Simulation summary

At the PBEsol level, BN (R3m) shows a unit cell volume (hexagonal axes) of 175.9 Å³ and a number of formula units Z of 15.
At the r2SCAN level, WAl12 (Im-3) shows a unit cell volume (26 atoms) of 427.4 Å³.
At the r2SCAN+rVV10 level, the promethium mercury sulfide Pm4HgS2 (P6_3/mmc, No. 194) shows a unit cell volume of 381.6 Å³, a number of formula units Z of 2 and a volume per atom of 27.26 Å³.
At the SCAN+rVV10 level, Ir2NiOsTa2Zn2 (P-4m2, No. 115) shows a unit cell volume (8 atoms) of 112.5 Å³.
According to vdW-DF-cx, SiTe (silicon monotelluride) (Cmc2_1, No. 36) has a unit cell volume (8 atoms) of 219.6 Å³.
At the EAM (force field) level, L10 AuPd (P4/mmm, No. 123) shows a unit cell volume (Z = 1) of 31.66 Å³ and a volume per atom of 15.83 Å³.
At the SevenNet-l3i5 (machine-learned potential) level, Ba2SbZnN (P4/mmm) shows a unit cell volume (Z = 1) of 154.2 Å³ and a volume per atom of 30.84 Å³.
According to r2SCAN, NaLuW2O8 (sodium lutetium double tungstate) (I-4, No. 82) has a unit cell volume of 295.7 Å³ and a number of formula units Z of 2.
At the SCAN level, the calcium nickel aluminum silicide Ca3NiAl3Si2 (P-62m, No. 189) shows a unit cell volume of 174.2 Å³ and a number of atoms in the cell of 9.
At the PBEsol level, BaNi2SnSb (P4/nmm) shows a unit cell volume (10 atoms) of 211.3 Å³.
According to PBEsol, VIr2Zn (P4/mmm) has a unit cell volume of 54.15 Å³ and a number of formula units Z of 1.
According to r2SCAN, the Mg-Pd-Ga compound Mg3Pd2Ga (Fd-3m, No. 227) has a unit cell volume (Z = 16) of 1662 Å³.
At the LDA level, the titanium mercury oxide Ti2HgO2 (P4mm, No. 99) (remark: doubtful: it relaxed to a cell whose proportions differ from the given one's by over 8%) shows a unit cell volume of 76.92 Å³ and a number of atoms in the cell of 5.
At the PBEsol level, HfZrO4 (HZO) (P2_1, No. 4) shows a unit cell volume of 138.0 Å³ and a number of atoms in the cell of 12.
According to r2SCAN+rVV10, Pr2Ni2I (Cmcm) has a unit cell volume of 497.6 Å³, a number of atoms in the cell of 20 and a volume per atom of 24.88 Å³.
According to vdW-DF3-opt2, the Sc-Pd compound ScPd (Pm-3m, No. 221) has a unit cell volume of 35.32 Å³ and a number of formula units Z of 1.